Simulation summary

Task: estimate the r2SCAN+U result for MoF3 (R-3c).
Answer: largest magnetic moment from the spin density integrated over an atomic sphere 1.75 Bohr magnetons, mean spin-splitting energy over the uppermost 1 eV of the occupied bands 0.008 eV, mean spin splitting ⟨ΔE_s⟩ of the empty bands (lowest 1 eV) 0.014 eV and energy of the lowest competing magnetic order relative to the lowest altermagnetic order 3.4 meV per magnetic atom
Experiment gives it an ordered moment of 3 μB (distorted ReO3 type, for Mo).

Q: What does r2SCAN+U+rVV10 give for CrICl2 (C2/m)?
A: The largest magnetic moment from the spin density integrated over an atomic sphere is 2.83 Bohr magnetons.